Computed values

Calculations on the (100) surface of Li3TaO4 (P2/c) with r2SCAN yield a specific surface energy of 0.74 J m⁻². With r2SCAN, we obtain for the (101) surface of Nb9VO25 (I-4) a specific surface energy of 0.88 J m⁻². With r²SCAN+rVV10, we obtain for the As1 Ca3 N1(001) surface (Pnma, orthorhombic) a specific surface energy of 1.01 J m⁻². Calculations on the Ni7 Si3(100) surface (C2/m, monoclinic) (17.9 Å thin film) with r2SCAN yield a specific surface energy of 2.09 J m⁻². Calculations on the Pd1 Ru1 Ti4(101) surface (P4/mmm, tetragonal) (8.7 Å thin film) with r2SCAN yield a specific surface energy of 2.38 J m⁻². Calculations on the (100) surface of Ag3SnGe3SiP6 (Fmm2) with r²SCAN+rVV10 (remark: may be polar) yield a specific surface energy of 1.03 J m⁻². Calculations on the Pr1 Te2 Tl1(0001) surface (R$\bar{3}$m, rhombohedral) (a different cut) with r²SCAN+rVV10 (remark: may be polar) yield a specific surface energy of 0.68 J m⁻². Calculations on the Cd1 Cu2 S4 Si1(100) surface (I$\bar{4}$2m, tetragonal) (8.1 Å thin film) with r2SCAN yield a specific surface energy of 0.94 J m⁻². With r²SCAN+U, we obtain for the Ba1 F2 Mn1 O4 P1(12$\bar{1}$) surface (P2$_{1}$/c, monoclinic) a specific surface energy of 0.77 J m⁻². With r2SCAN, we obtain for the Cu2 Hg1 S2 Se2 Si1(001) surface (C2, monoclinic) a specific surface energy of 0.39 J m⁻². With r²SCAN+rVV10, we obtain for the Bi5 Hg2 In1(110) surface (Cm, monoclinic) a specific surface energy of 0.42 J m⁻². With r²SCAN+rVV10, we obtain for the Cl6 Tl1 V1(11$\bar{2}$) surface (C2/c, monoclinic) a specific surface energy of 0.23 J m⁻². With r2SCAN, we obtain for a (001) slab of CaGa$_{2}$O$_{4}$ (calcium gallate) (P2$_{1}$/c, monoclinic) (outermost layer 2 O, subsurface O, O, Ga, Ga, CaGa and Ga) a specific surface energy of 1.47 J m⁻². Calculations on the Al1 Ge1 Na1(001) surface (P4/nmm, tetragonal) (outermost layer Na, subsurface Ge) with r2SCAN yield a specific surface energy of 0.26 J m⁻². Calculations on the Au2 Ba1 Cd3(311) surface (C2/m, monoclinic) with r2SCAN yield a specific surface energy of 0.54 J m⁻². With r²SCAN+rVV10, we obtain for the (111) surface of AgCu2AsSe4 (I-42m) a specific surface energy of 0.47 J m⁻². Calculations on the Ba1 Ca1 Sn2(010) surface (Pmn2$_{1}$, orthorhombic) with r2SCAN yield a specific surface energy of 0.67 J m⁻². Calculations on the Mg2 S8 Ti1 Y3(10$\bar{1}$1) surface (R$\bar{3}$m, rhombohedral) (outermost layer half a plane of Y, subsurface Mg) with r2SCAN yield a specific surface energy of 0.78 J m⁻². Calculations on the Ba4 La1 O5(130) surface (I4/m, tetragonal) with r2SCAN yield a specific surface energy of 0.42 J m⁻². With r2SCAN, we obtain for the (001) surface of ThGeSe (I4/mmm) (ending in Se over Th) a specific surface energy of 0.41 J m⁻². With r²SCAN+rVV10, we obtain for the Au2 Br11 Cs3(001) surface (P2$_{1}$/c, monoclinic) (outermost layer Br, subsurface Br and AuBr) a specific surface energy of 0.19 J m⁻². Calculations on the (100) surface of Co2PdNi (I-4m2) (5.4 Å film) with EAM (force field) yield a specific surface energy of 1.85 J m⁻². With r2SCAN, we obtain for the β-tantalum metal(110) surface (P4$_{2}$/mnm, tetragonal) (outermost layer 2 Ta, subsurface 2 Ta and 4 Ta) a specific surface energy of 2.77 J m⁻². When Ta (phase not stated) is measured, the mean surface energy is 2.5 J/m² (at melting point). With r²SCAN+rVV10, we obtain for the Cd1 Cs1 Se3 Y1(110) surface (Cmcm, orthorhombic) a specific surface energy of 0.54 J m⁻².